DFT results

1. Zn5HgSiO8 [Immm, orthorhombic]: HSE06 calculated electronic band gap 1.42 eV